Simulation summary

r2SCAN meta-GGA gives Cs4H4SeS3 (Cm) a conventional cell volume of 767.2 Å³ and a number of formula units Z of 2. r2SCAN+SOC gives Pt4Cd3Al (I4/mmm) a cell volume V of 261.2 Å³ and a number of formula units Z of 2. r2SCAN meta-GGA gives MoO3 (Pmc21) a cell volume V (Z = 4) of 218.6 Å³. PET-OMat-S (machine-learned potential) predicts that TaW2S4 (C2/m) has a volume of the unit cell (Z = 2) of 232.8 Å³. HISS predicts that AgCuIn2S2Te2 (C2) has a unit cell volume of 433.0 Å³, a number of atoms in the cell of 16 and a volume per atom of 27.06 Å³. r2SCAN meta-GGA gives LiCu2 (P6/mmm) a cell volume V (Z = 1) of 37.01 Å³. HSE12 predicts that Ta2MnRu (Fm-3m) has a cell volume V (16 atoms) of 238.3 Å³ and a volume per atom of 14.90 Å³. rev-vdW-DF2 predicts that MgAl2SnO6 (P-3m1) has a unit cell volume of 113.2 Å³ and a number of atoms in the cell of 10. r2SCAN+SOC gives Ti2NbSi2 (P4/mbm) a cell volume V of 153.4 Å³, a number of atoms in the cell of 10 and a volume per atom of 15.34 Å³. DFT-LDA gives HfZrNb2Si2 (I4mm) a unit-cell volume of 205.9 Å³, a number of formula units Z of 2 and a volume per atom of 17.16 Å³. GFN1-xTB (tight binding) gives Ge4Sn (I-4m2) a unit cell volume of 516.0 Å³, a number of formula units Z of 4 and a volume per atom of 25.80 Å³. DFT (PBEsol) gives Cd2Mg2SeTe3 (P3m1) a cell volume of 255.8 Å³, a number of formula units Z of 1 and a volume per atom of 31.97 Å³. r2SCAN meta-GGA gives SrMnZnP (P4/nmm) a unit-cell volume (Z = 2) of 163.7 Å³. r2SCAN meta-GGA predicts that Sr5Nb4O15 (P-3c1) has a unit cell volume (Z = 2) of 639.4 Å³. r2SCAN meta-GGA gives Li4CaGd2Al2N6 (C2/m) a cell volume V (30 atoms) of 351.9 Å³ and a volume per atom of 11.73 Å³. DFT (PBEsol) predicts that AlB2-type NbB2 (P6/mmm) has a unit cell volume of 27.28 Å³ and a number of atoms in the cell of 3. r2SCAN+rVV10 gives C16H11Cl3O5 (P-1) a unit cell volume (Z = 2) of 749.0 Å³ and a volume per atom of 10.70 Å³. DFT (PBE) predicts that Rb3Bi2 (C2/c) has a unit-cell volume of 961.6 Å³ and a number of atoms in the cell of 20. r2SCAN meta-GGA predicts that HfCo2SiB (I4mm) has a unit cell volume of 115.0 Å³, a number of formula units Z of 2 and a volume per atom of 11.50 Å³. r2SCAN meta-GGA gives ordered Mg0.5Hg0.25Zn0.25Te (P3m1) a unit-cell volume of 263.3 Å³, a number of atoms in the cell of 8 and a volume per atom of 32.91 Å³. r2SCAN meta-GGA predicts that ScPt2Ga (I4/mmm) has a volume of the unit cell (8 atoms) of 126.4 Å³ and a volume per atom of 15.80 Å³. optB86b-vdW gives L10 PtHg a unit cell volume of 35.28 Å³ and a number of atoms in the cell of 2. DFT (PBEsol) predicts that RuV2NbO8 (Cm) has a unit cell volume (24 atoms) of 287.1 Å³. DFT (PBEsol) predicts that MgZn3S2Se2 (R3m) has a volume of the conventional unit cell (hexagonal axes) of 518.8 Å³, a number of formula units Z of 3 and a volume per atom of 21.62 Å³.